{"compound": "AgInGeSe4", "space_group": "I-4", "method": "r2SCAN+rVV10 and r2SCAN", "frequency of the most intense IR-active phonon [cm⁻¹]": 264, "integrated intensity of the strongest infrared absorption band [km/mol]": 318, "combined IR intensity of all vibrational modes [km/mol]": 1067, "frequency of the highest polar LO mode [cm⁻¹]": 289}
{"compound": "pyrochlore F6Hg2Ni2O", "method": "r2SCAN+U and HSE06", "frequency of the most intense IR-active phonon [cm⁻¹]": 330, "integrated intensity of the strongest infrared absorption band [km/mol]": 1066, "combined IR intensity of all vibrational modes [km/mol]": 2603, "frequency of the highest polar LO mode [cm⁻¹]": 511}